First-principles data

PBEsol+DMFT run on Ti2Zr2O (P4/mmm) finished: linear specific heat coefficient γ = 15.985 mJ/(mol K²)
r2SCAN, harmonic, at constant volume run on TaV2C2 (R-3m) finished: harmonic heat capacity at 298 K by r2SCAN = 91.5 J/(mol K)